Calculated properties

Nb<sub>2</sub>SnBaO<sub>8</sub> (C2/m, #12) was studied in DFT-r2SCAN, where its electron mass (along b) equals 1.1 m_e, its electron mass (at 13° from the normal to the bc plane) equals 9.1 m_e and its electron mass (at 13° from c) equals 21 m_e.